DFT results

KO3TeTl [P-3]
functional: r2SCAN + SOC
valence spin splitting: 0.00 meV
valence spin splitting coefficient α: 0.00 eV Å
conduction spin splitting: 0.00 meV
conduction spin splitting coefficient α: 0.00 eV Å

C14H23NOSi [P-1]
functional: r2SCAN + SOC
valence spin splitting: 0.00 meV
valence spin splitting coefficient α: 0.00 eV Å
conduction spin splitting: 0.00 meV
conduction spin splitting coefficient α: 0.00 eV Å

MgGeS3 [P21/c]
functional: r2SCAN + SOC
valence spin splitting: 0.00 meV
valence spin splitting coefficient α: 0.00 eV Å
conduction spin splitting: 0.00 meV
conduction spin splitting coefficient α: 0.00 eV Å

CuInHfS3 [P21/m]
functional: r2SCAN + SOC
valence spin splitting: 0.00 meV
valence spin splitting coefficient α: 0.00 eV Å
conduction spin splitting: 0.00 meV
conduction spin splitting coefficient α: 0.00 eV Å

Br6Cu2PdRb2 [C2/m]
functional: r2SCAN + SOC
valence spin splitting: 0.00 meV
valence spin splitting coefficient α: 0.00 eV Å
conduction spin splitting: 0.00 meV
conduction spin splitting coefficient α: 0.00 eV Å

Cu2ZnO4 [P-1]
functional: r2SCAN + SOC
valence spin splitting: 0.00 meV
valence spin splitting coefficient α: 0.00 eV Å
conduction spin splitting: 0.00 meV
conduction spin splitting coefficient α: 0.00 eV Å

CaH3Pt [C2/c]
functional: r2SCAN + SOC
valence spin splitting: 0.00 meV
valence spin splitting coefficient α: 0.00 eV Å
conduction spin splitting: 0.00 meV
conduction spin splitting coefficient α: 0.00 eV Å

Br2CuLi [I-42d]
functional: r2SCAN + SOC
valence spin splitting: 3 meV
valence spin splitting coefficient α: 0.05 eV Å
conduction spin splitting: 0.00 meV

AsKMg [P4/nmm]
functional: r2SCAN + SOC
valence spin splitting: 0.00 meV
valence spin splitting coefficient α: 0.00 eV Å
conduction spin splitting: 0.00 meV
conduction spin splitting coefficient α: 0.00 eV Å

AsBaCu [P-6m2]
functional: r2SCAN + SOC
valence spin splitting: 0.00 meV
conduction spin splitting: 42 meV

Al4Ba3O9 [P-1]
functional: r2SCAN + SOC
valence spin splitting: 0.00 meV
valence spin splitting coefficient α: 0.00 eV Å
conduction spin splitting: 0.00 meV
conduction spin splitting coefficient α: 0.00 eV Å

Ag2AuNpO6 [C2/m]
functional: r2SCAN + SOC
valence spin splitting: 0.00 meV
valence spin splitting coefficient α: 0.00 eV Å
conduction spin splitting: 0.00 meV
conduction spin splitting coefficient α: 0.00 eV Å

O2Rb2Sn [P212121]
functional: r2SCAN + SOC
valence spin splitting: 0.00 meV
valence spin splitting coefficient α: 0.06 eV Å
conduction spin splitting: 19 meV
conduction spin splitting coefficient α: 0.10 eV Å

F6MgTi [R-3]
functional: r2SCAN + SOC
valence spin splitting: 0.00 meV
valence spin splitting coefficient α: 0.00 eV Å
conduction spin splitting: 0.00 meV
conduction spin splitting coefficient α: 0.00 eV Å

CsMoNbO6 [P3]
functional: r2SCAN + SOC
valence spin splitting: 0.00 meV
conduction spin splitting: 47 meV

C16H8O8Th [C2/c]
functional: r2SCAN + SOC
valence spin splitting: 0.00 meV
valence spin splitting coefficient α: 0.00 eV Å
conduction spin splitting: 0.00 meV
conduction spin splitting coefficient α: 0.00 eV Å

CsHI [Immm]
functional: r2SCAN + SOC
valence spin splitting: 0.00 meV
valence spin splitting coefficient α: 0.00 eV Å
conduction spin splitting: 0.00 meV
conduction spin splitting coefficient α: 0.00 eV Å

C16H12N3O4Re [P-1]
functional: r2SCAN + SOC
valence spin splitting: 0.00 meV
valence spin splitting coefficient α: 0.00 eV Å
conduction spin splitting: 0.00 meV
conduction spin splitting coefficient α: 0.00 eV Å

BeNa2Se4Si [I-4]
functional: r2SCAN + SOC
valence spin splitting: 7 meV
valence spin splitting coefficient α: 0.18 eV Å
conduction spin splitting: 0.00 meV

InF3 [Pnma]
functional: r2SCAN + SOC
valence spin splitting: 0.00 meV
valence spin splitting coefficient α: 0.00 eV Å
conduction spin splitting: 0.00 meV
conduction spin splitting coefficient α: 0.00 eV Å

C16H12Cl2O3 [Cc]
functional: r2SCAN + SOC
valence spin splitting: 0.00 meV
conduction spin splitting: 0.00 meV

AgTeO2(NO3) [Pbcn]
functional: r2SCAN + SOC
valence spin splitting: 0.00 meV
valence spin splitting coefficient α: 0.00 eV Å
conduction spin splitting: 0.00 meV
conduction spin splitting coefficient α: 0.00 eV Å

C2H12N2O16S3U2 [P1]
functional: r2SCAN + SOC
valence spin splitting: 18 meV
valence spin splitting coefficient α: 0.11 eV Å
conduction spin splitting: 2 meV

ordered Cs0.2Rb0.8F [C2/m]
functional: r2SCAN + SOC
valence spin splitting: 0.00 meV
valence spin splitting coefficient α: 0.00 eV Å
conduction spin splitting: 0.00 meV
conduction spin splitting coefficient α: 0.00 eV Å

K2O12PtU3 [R-3m]
functional: r2SCAN + SOC
valence spin splitting: 0.00 meV
valence spin splitting coefficient α: 0.00 eV Å
conduction spin splitting: 0.00 meV
conduction spin splitting coefficient α: 0.00 eV Å

Fr2ZnSe2 [Ibam]
functional: r2SCAN + SOC
valence spin splitting: 0.00 meV
valence spin splitting coefficient α: 0.00 eV Å
conduction spin splitting: 0.00 meV
conduction spin splitting coefficient α: 0.00 eV Å

Ba3Ga2O6 [I4/mmm]
functional: r2SCAN + SOC
valence spin splitting: 0.00 meV
valence spin splitting coefficient α: 0.00 eV Å
conduction spin splitting: 0.00 meV
conduction spin splitting coefficient α: 0.00 eV Å

C9H6N2O3 [P21/c]
functional: r2SCAN + SOC
valence spin splitting: 0.00 meV
valence spin splitting coefficient α: 0.00 eV Å
conduction spin splitting: 0.00 meV
conduction spin splitting coefficient α: 0.00 eV Å

RbLaCdSe3 [Cmcm]
functional: r2SCAN + SOC
valence spin splitting: 0.00 meV
valence spin splitting coefficient α: 0.00 eV Å
conduction spin splitting: 0.00 meV
conduction spin splitting coefficient α: 0.00 eV Å

K2Se6Y2Zr [C2/m]
functional: r2SCAN + SOC
valence spin splitting: 0.00 meV
valence spin splitting coefficient α: 0.00 eV Å
conduction spin splitting: 0.00 meV
conduction spin splitting coefficient α: 0.00 eV Å

Ga4Se3 [Pnnm]
functional: r2SCAN + SOC
valence spin splitting: 0.00 meV
valence spin splitting coefficient α: 0.00 eV Å
conduction spin splitting: 0.00 meV
conduction spin splitting coefficient α: 0.00 eV Å

ZrSnCl6 [R-3]
functional: r2SCAN + SOC
valence spin splitting: 0.00 meV
valence spin splitting coefficient α: 0.00 eV Å
conduction spin splitting: 0.00 meV
conduction spin splitting coefficient α: 0.00 eV Å